1. SrPdPtIn5 intermetallic (space group Imm2, No. 44): DFT (r2SCAN) perceptual lightness L* 85, colour parameter a* 0.00, CIELAB b* (+ yellow, − blue) 6, metric chroma C*_ab 6
2. silver copper titanium selenide Ag2Cu2TiSe4 (space group I-42m, No. 121): DFT (r2SCAN) enthalpy of formation -0.57 eV per atom
3. R-3m Pt3Te4(0001) on Cmcm FeAl6(111): r2SCAN+rVV10 work of separation 1.02 J/m^2, shortest nearest-neighbour distance across the interface 2.62 Å, contact potential 0.45 eV
4. praseodymium protactinium oxide PrPa2O6 (space group P-3m1, No. 164): DFT (r2SCAN) (remark: 4f moments left out) magnetic moment per atom 0.00 Bohr magnetons per atom
5. zinc gallium aluminum oxide ZnGaAlO4 (space group Imma, No. 74): GW (G₀W₀@HSE06) calculated energy band gap 6.01 eV
6. Hf3SiO8 (space group I-42m, No. 121), native Si interstitial: r2SCAN with HSE06 band edges full width at half maximum of the emission band at 300 K for hole capture at charge -1 0.68 eV
7. SnS2O8 (space group P2_1/c, No. 14): DFT (r2SCAN) electron band mass 0.66 m_0
8. zinc-blende GaP (space group F-43m, No. 216), Ga-on-P antisite: r2SCAN with HSE06 band edges (-/2-) thermodynamic transition level above the valence band edge 1.40 eV, (-/2-) thermodynamic transition level below the conduction band edge 0.86 eV
9. silver copper fluoride Ag2Cu2F5 (space group Imma, No. 74): r2SCAN+U 4d-projected electron count per Ag site in the occupied bands 9.9, mean energy of the filled silver 4d states measured from the valence band edge -2.05 eV, 3d-projected electron count per Cu site in the occupied bands 9.4, mean energy of the filled copper 3d states measured from the valence band edge -3.30 eV, 2p-projected electron count per F site in the occupied bands 5.7, mean energy of the filled fluorine 2p states measured from the valence band edge -5.06 eV
10. InGa2 (space group I4/mmm): DFT (PBEsol) (remark: doubtful: the k-mesh, or the interpolation on it, may be too coarse) average DOS within approximately ±0.2 eV of the Fermi level 0.373 states/eV per atom, mean magnitude of the group velocity on the Fermi surface 11.91 10⁵ m/s
11. Mg4NiGa3 intermetallic (space group Pmm2, No. 25): DFT (r2SCAN) shear modulus G 33.1 GPa, tensile modulus 84.1 GPa, Poisson ratio 0.27, theoretical density 4.28 g/cm3, modulus of hydrostatic compression 56.8 GPa, universal elastic anisotropy index 1.3
12. potassium aluminum oxide KAl9O14 (space group P2_1/c, No. 14): DFT (r2SCAN) stiffness matrix element C46 8.2 GPa
13. TiZrCN (space group R3m), on the lattice of HfZrCN: DFT (PBEsol) bulk resistivity at room temperature 25.3 μΩ·cm
14. PdIn6Sn2 (space group Amm2): DFT (r2SCAN) absorption cross section per particle volume (C_abs/V) for a small sphere immersed in water, 400 to 700 nm 7.6 μm²/μm³, absorption cross section per particle volume (C_abs/V) for a small sphere immersed in water, 700 to 1350 nm 1.8 μm²/μm³
15. Ba2La2O5/4H-SiC interface: DFT (r2SCAN) (remark: a learned potential made the glass) dielectric film density 5.27 g/cm3, ε_inf (insulator) 3.67
16. zirconium niobium molybdenum carbide Zr2NbMoC4 (space group R3m, No. 160): DFT (r2SCAN) absorption cross section per particle volume (C_abs/V) for a small sphere immersed in water, 400 to 700 nm 14 μm²/μm³, absorption cross section per particle volume (C_abs/V) for a small sphere immersed in water, 700 to 1350 nm 4.8 μm²/μm³
17. Ti3NiS6 (space group P-31c): DFT-LDA average DOS within approximately ±0.4 eV of the Fermi level 0.465 states/eV per atom
18. potassium manganese palladium bromide KMn2PdBr8 (space group P-1, No. 2): r2SCAN+U+rVV10 spacing between the uppermost valence band and the next one of like spin 0.07 eV
19. BaYAgTe3 (space group Cmcm), at 300 K: r2SCAN+rVV10 κ_L,a 2.0 W/(m·K), LTC along the b-axis 0.98 W/(m·K), lattice part of the thermal conductivity along c 1.3 W/(m·K)
20. Ca2Y3Pt2 intermetallic (space group C2/m, No. 12): DFT (r2SCAN) ω_p 2.09 eV, v_F,rms 2.83 ×10⁵ m/s, ρ_0λ product 34.5 ×10⁻¹⁶ Ω m², lowest plasma frequency ω_p 1.58 eV, maximum Drude plasma frequency 2.61 eV, ρλ product along the best axis 23.9 ×10⁻¹⁶ Ω m²
21. Ni15PdGe4 (space group P4/mmm): r2SCAN + spin-orbit coupling m_orb(Pd) for M ∥ c 0.034 Bohr magnetons, m_orb(Pd) for M ∥ a 0.037 Bohr magnetons
22. ZrNbRu2 (space group P4/mmm): DFT (r2SCAN) spontaneous magnetization 0.061 T, spin polarization at E_F 49 %
23. Zr13In3 intermetallic (space group Amm2, No. 38): DFT (r2SCAN) Zr 4d contribution to N(E_F) in states per eV per Zr atom 1.04, In 5s contribution to N(E_F) in states per eV per In atom 0.026, In 5p contribution to N(E_F) in states per eV per In atom 0.34
24. CaMg11Pd intermetallic (space group C2/m, No. 12): DFT (r2SCAN) Ca 3d contribution to N(E_F) in states per eV per Ca atom 1.21, Pd 4d contribution to N(E_F) in states per eV per Pd atom 0.16
25. nickel platinum silicide Ni8Pt2Si (space group C2/m, No. 12): DFT (r2SCAN) d_NN(Ni–Si) 2.40 Å, shortest Ni–Ni distance 2.42 Å, d_NN(Ni–Pt) 2.50 Å
26. ordered AgAl0.5Ga0.5S2 (space group P3m1, No. 156), 3 + 3 superlattice: hybrid DFT (HSE06) theoretical density 4.896 g/cm3, avg. NN distance r_NN 2.429 Å, lattice parameter a 3.547 Å, lattice parameter c 41.14 Å, average bond length from Al to its 6 closest atoms 2.429 Å, average bond length from Ga to its 6 closest atoms 2.455 Å
27. Ca6N3ICl2 (space group P-3m1, No. 164): DFT (r2SCAN) 2p-projected electron count per N site in the occupied bands 4.9, mean energy of the filled nitrogen 2p states measured from the valence band edge -0.47 eV, 5p-projected electron count per I site in the occupied bands 5.7, mean energy of the filled iodine 5p states measured from the valence band edge -2.96 eV, 3p-projected electron count per Cl site in the occupied bands 5.8, mean energy of the filled chlorine 3p states measured from the valence band edge -4.79 eV
28. CdMgP2O7 (space group C2, No. 5): DFT (r2SCAN) E_hull 0.0 meV/atom, E_coh 5.13 eV per atom, theoretical density 4.11 g/cm3
29. ScPu2Br6 (space group C2/m): hybrid DFT (HSE06) calculated bandgap in the monolayer limit 0.85 eV
30. BSe, 2D form: N12-SX calculated minimum direct band gap 4.332 eV
31. cesium indium selenide CsInSe2 (space group C2/c, No. 15): r2SCAN+rVV10 shear modulus G 9.9 GPa, tensile modulus 26.1 GPa, Poisson ratio 0.32, theoretical density 4.78 g/cm3, modulus of hydrostatic compression 23.9 GPa, universal elastic anisotropy index 0.70
32. Cu2At3 (space group Imm2): r2SCAN+rVV10 average Bader volume of Cu 17.1 Å³, average Bader volume of At 42.8 Å³